First-principles data

| Formula | Space group | Functional | Remark | Result |
|---|---|---|---|---|
| InTi3 | P4/mmm, #123 | vdW-DF3-opt1 | - | volume of the conventional unit cell (Z = 1) 70.66 Å³ |
| N2ScTi | R-3m, #166 | PET-OMat-S (machine-learned potential) | - | conventional cell volume (hexagonal axes, 12 atoms) 125.2 Å³ |
| AlAs3Sb2 | P3m1, #156 | PBE+D3(BJ) | doubtful: it relaxed to a cell whose proportions differ from the given one's by over 8% | unit cell volume (6 atoms) 172.5 Å³ |
| Ga2La | P6/mmm, #191 | MACE-MPA-0 (machine-learned potential) | - | volume of the conventional unit cell 72.53 Å³; number of formula units Z 1 |
| YZr3 | P4/mmm | vdW-DF-cx | - | unit cell volume 96.93 Å³; number of atoms in the cell 4; volume per atom 24.23 Å³ |
| 1T-Se2Ti | - | rVV10 | - | conventional cell volume (Z = 1) 67.30 Å³ |
| LuInSe2 | R-3m | DFT (r2SCAN) | - | conventional cell volume (hexagonal axes) 329.8 Å³; number of formula units Z 3 |
| ordered MoS1.25Te0.75 | Pm, #6 | PBE+D3(BJ) | - | unit cell volume 238.0 Å³; number of atoms in the cell 12 |